compound  space group  method  remark  formation energy [eV per atom]
LaY2N3  P4/nmm  r2SCAN  -  -1.77
Cs2PdI2Cl2  Pmm2  r²SCAN+rVV10  -  -1.40
PbHg2Se2Te  P3m1  PET-OMAD-S (machine-learned potential)  -  -0.19
BaMgZn2  R3m  LDA  doubtful: it includes the strain energy of another functional's geometry  -0.11